Computed values

| compound | symmetry | method | result |
|---|---|---|---|
| tetragonal Y$_4$Ru$_3$Ga | P4/mmm | DFT-r2SCAN | energy above the ground-state hull 46 meV per atom; cohesive energy (E$_{coh}$) 5.18 eV/atom; DOS(E$_F$) 0.57 per eV per atom; Sommerfeld parameter γ from the bare DOS at E$_F$ 10.72 mJ/(mol K²); ρ 7.44 g/cm^3 |
| orthorhombic LaMgB$_3$O$_7$ | Cmme | DFT-r2SCAN | S$_{vib}$(50 K) 6 J/(mol K); S$_{vib}$(100 K) 25 J/(mol K); S$_{vib}$(200 K) 79 J/(mol K); S$_{vib}$(298 K) 136 J/(mol K); S$_{vib}$(600 K) 286 J/(mol K); S$_{vib}$(1000 K) 421 J/(mol K) |
| tetragonal La$_3$ScZn$_4$ | P4/mmm | DFT-r2SCAN | energy above the ground-state hull 33 meV per atom; cohesive energy (E$_{coh}$) 3.03 eV/atom; DOS(E$_F$) 1.01 per eV per atom; Sommerfeld parameter γ from the bare DOS at E$_F$ 19.04 mJ/(mol K²); ρ 6.19 g/cm^3 |
| Y2CuAl3 | P3m1 | DFT-r2SCAN | energy above the ground-state hull 56 meV per atom; cohesive energy (E$_{coh}$) 4.29 eV/atom; DOS(E$_F$) 0.37 per eV per atom; Sommerfeld parameter γ from the bare DOS at E$_F$ 5.22 mJ/(mol K²); ρ 4.33 g/cm^3 |